{"compound": "rhombohedral barium titanate", "space_group": "R3m, rhombohedral", "method": "SevenNet-l3i5 (machine-learned potential)", "volume of the conventional unit cell (hexagonal axes, Z = 3) [Å³]": 203.3, "volume per atom [Å³]": 13.55}
{"compound": "Nb4V2CN", "space_group": "P-3m1", "method": "r²SCAN", "cell volume (Z = 1) [Å³]": 114.6, "volume per atom [Å³]": 14.32}
{"compound": "Hf3Te2", "space_group": "I4/mmm, tetragonal", "method": "optB86b-vdW", "unit-cell volume (Z = 2) [Å³]": 244.3}
{"compound": "MgO", "space_group": "Fm-3m", "method": "PBE+D3(BJ)", "unit-cell volume (8 atoms) [Å³]": 75.73}
{"compound": "Hf3TiN4", "space_group": "Pmm2, orthorhombic", "method": "PET-OMat-S (machine-learned potential)", "volume of the unit cell [Å³]": 89.74, "number of formula units Z": 1}
{"compound": "Ca2H3Br", "space_group": "P-3m1, trigonal", "method": "HSE", "unit cell volume [Å³]": 90.92, "number of atoms in the cell": 6}
{"compound": "VGaO2", "space_group": "R-3m, rhombohedral", "method": "PET-MAD-S 1.6 (machine-learned potential)", "volume of the conventional unit cell (hexagonal axes, 12 atoms) [Å³]": 125.3}
{"compound": "BaRu2GeAs", "space_group": "I4mm", "method": "PET-OMat-S (machine-learned potential)", "volume of the conventional unit cell (Z = 2) [Å³]": 218.6, "volume per atom [Å³]": 21.86}
{"compound": "CSi11", "space_group": "P3m1", "method": "r²SCAN", "unit-cell volume (12 atoms) [Å³]": 221.7}
{"compound": "PbSnS2", "space_group": "P2_1/m, monoclinic", "method": "DFT-LDA", "cell volume V [Å³]": 189.1, "number of atoms in the cell": 8}
{"compound": "MnP-type nickel monosilicide", "method": "SOGGA", "unit-cell volume [Å³]": 93.39, "number of formula units Z": 4, "volume per atom [Å³]": 11.67}
{"compound": "CsGaO2", "space_group": "Fd-3m", "method": "PET-MAD-S 1.6 (machine-learned potential)", "unit-cell volume (Z = 8) [Å³]": 593.6, "volume per atom [Å³]": 18.55}
{"compound": "MgTaPdAu", "space_group": "P4mm, tetragonal", "method": "PET-OMat-S (machine-learned potential)", "unit cell volume (Z = 1) [Å³]": 67.78}
{"compound": "IrBe2Al", "space_group": "Fm-3m, cubic", "method": "r²SCAN", "unit cell volume (Z = 4) [Å³]": 175.2}
{"compound": "TiIrCuAl", "space_group": "F-43m, cubic", "method": "r²SCAN", "cell volume (Z = 4) [Å³]": 222.7}
{"compound": "Ta4NbMo2", "space_group": "Cmmm, orthorhombic", "method": "PET-OMat-S (machine-learned potential)", "unit cell volume (14 atoms) [Å³]": 252.1}